According to r2SCAN, MgCdSTe [P3m1, No. 156] has a unit cell volume of 116.4 Å³ and a number of formula units Z of 1.
At the r2SCAN+rVV10 level, TlLaP2Se6 [P21/c] shows a cell volume of 1073 Å³ and a number of atoms in the cell of 40.
At the r2SCAN level, HfZrGe2As2 [P4mm, No. 99] shows a volume of the conventional unit cell of 112.2 Å³, a number of atoms in the cell of 6 and a volume per atom of 18.70 Å³.
At the PBEsol level, B2 RhAl [Pm-3m, No. 221] shows a cell volume of 26.24 Å³, a number of atoms in the cell of 2 and a volume per atom of 13.12 Å³.
At the HSEsol level, Zn3As2 [P42/nmc, No. 137] shows a unit cell volume of 799.6 Å³ and a number of atoms in the cell of 40.
According to r2SCAN+rVV10, LaH2Br [R-3m] has a volume of the conventional unit cell (hexagonal axes) of 445.7 Å³ and a number of atoms in the cell of 24.
At the PBE level, InGa2AlSb2As2 [Cm, No. 8] shows a conventional cell volume of 452.5 Å³ and a number of formula units Z of 2.
At the r2SCAN level, TiTaNbC3 [I4mm, No. 107] shows a cell volume V of 130.8 Å³, a number of formula units Z of 2 and a volume per atom of 10.90 Å³.
At the rev-vdW-DF2 level, La2PI2 [P-3m1, No. 164] shows a unit cell volume (5 atoms) of 174.4 Å³.
According to r2SCAN+rVV10, LiThAsTe [R3m, No. 160] has a volume of the conventional unit cell (hexagonal axes, 12 atoms) of 331.0 Å³ and a volume per atom of 27.58 Å³.
At the SevenNet-0 (machine-learned potential) level, CrTaO4 [Cmcm, No. 63] shows a volume of the unit cell of 318.6 Å³ and a number of atoms in the cell of 24.
At the PET-OMAD-S (machine-learned potential) level, KSbO2 [C2/c] shows a unit-cell volume (16 atoms) of 295.8 Å³.
At the r2SCAN level, SrCu5Ga2 [Immm, No. 71] shows a conventional cell volume of 259.7 Å³ and a number of atoms in the cell of 16.
According to HSE06, CsSeH [Cmc21] has a cell volume V (Z = 4) of 394.9 Å³.
According to r2SCAN, Ba5SrAg6 [Cmmm] has a cell volume V of 797.0 Å³ and a number of formula units Z of 2.
At the PBE+D3(BJ) level, alpha-BeCl2 shows a cell volume V of 264.6 Å³, a number of formula units Z of 4 and a volume per atom of 22.05 Å³.